First-principles data

1. cubic germanium monoxide (GeO) in #198: hybrid DFT (HSE06) unit cell volume 115.3 Å³, number of formula units Z 4, volume per atom 14.41 Å³
2. rhombohedral Be2PH in #166: DFT (r2SCAN) unit cell volume (hexagonal axes) 144.8 Å³, number of atoms in the cell 12
3. MgAg4Al2 in R-3m: DFT (r2SCAN) unit cell volume (hexagonal axes, Z = 3) 370.9 Å³
4. VP4 in C2/c: DFT (r2SCAN) unit cell volume (Z = 4) 314.0 Å³, volume per atom 15.70 Å³
5. tetragonal LiZnSc4Ni2 in #123: GAM unit cell volume 145.4 Å³, number of atoms in the cell 8
6. rhombohedral CdZn4S4Se in #160: DFT (r2SCAN) unit cell volume (hexagonal axes) 636.5 Å³, number of formula units Z 3
7. Fe2AuAs in Cm: r2SCAN+rVV10 unit cell volume 1166 Å³, number of atoms in the cell 80
8. cubic ScCu4Cd in #216: PET-MAD-S 1.6 (machine-learned potential) unit cell volume 340.1 Å³, number of atoms in the cell 24
9. monoclinic mercurous sulfate (Hg2SO4) in #13: vdW-DF2 unit cell volume (Z = 2) 260.7 Å³
10. TiO in P-62m: PET-OMat-S (machine-learned potential) unit cell volume (Z = 3) 63.00 Å³
11. omega-tungsten diboride: DFT (r2SCAN) unit cell volume 109.9 Å³, number of atoms in the cell 12, volume per atom 9.155 Å³
12. fcc rhodium: MS2 unit cell volume 54.69 Å³, number of atoms in the cell 4
13. trigonal Si3C in #156: MEAM (force field) (remark: doubtful: it relaxed to a cell whose proportions differ from the given one's by over 8%) unit cell volume (12 atoms) 181.1 Å³
14. cubic Ba4Pd in #221: MS-B86bl unit cell volume 274.0 Å³, number of formula units Z 1
15. monoclinic In3Ga2As5 in #8: MACE-MPA-0 (machine-learned potential) unit cell volume 548.7 Å³, number of atoms in the cell 20
16. tetragonal Sc2BiO2 in #139: DFT (PBEsol) unit cell volume 167.2 Å³, number of atoms in the cell 10
17. trigonal HfZrMoN3 in #156: PBE+D3(BJ)-ATM+SOC unit cell volume 135.0 Å³, number of formula units Z 2
18. tetragonal SrRhAl4Si2 in #123: DFT (r2SCAN) unit cell volume 146.9 Å³, number of atoms in the cell 8
19. trigonal In2UO6 in #150: DFT (r2SCAN) unit cell volume 362.9 Å³, number of atoms in the cell 27
20. hexagonal Sc2CSb in #194: HISS unit cell volume (8 atoms) 142.3 Å³
21. LiSi2As3 in Cmc21: r2SCANh unit cell volume (Z = 4) 516.2 Å³, volume per atom 21.51 Å³
22. trigonal HgCd2PoTe2 in #156: r2SCAN+rVV10 unit cell volume 213.9 Å³, number of formula units Z 1, volume per atom 35.65 Å³
23. RbSrRhF6 in P312: r2SCAN-L unit cell volume 155.4 Å³, number of formula units Z 1
24. trigonal Bi2MgSnS5 in #156: DFT (r2SCAN) unit cell volume 221.9 Å³, number of formula units Z 1
25. W2Mo2Mn3 in P6/mmm: DFT (PBEsol) unit cell volume (Z = 1) 93.10 Å³
26. C2Br4S2 in P21/c: PET-MAD-S 1.6+D3(BJ) (machine-learned potential) (remark: doubtful: it relaxed to a cell whose proportions differ from the given one's by over 8%) unit cell volume (Z = 2) 403.8 Å³, volume per atom 25.24 Å³
27. orthorhombic Hf3B4 in #71: DFT (r2SCAN) unit cell volume (14 atoms) 162.4 Å³
28. Tl2O in R-3m: r2SCAN0 unit cell volume (hexagonal axes) 423.7 Å³, number of atoms in the cell 18
29. CsSnIBr2 in P4/mbm: r2SCAN+rVV10 unit cell volume (Z = 2) 400.5 Å³, volume per atom 40.05 Å³
30. orthorhombic KLi2AgP2O7 in #20: r2SCAN+rVV10 unit cell volume (Z = 4) 648.4 Å³
31. monoclinic Co3AgCu3 in #8: EAM (force field) unit cell volume (Z = 2) 175.1 Å³
32. tetragonal CrMn6SnN2 in #123: DFT (r2SCAN) unit cell volume 131.7 Å³, number of formula units Z 1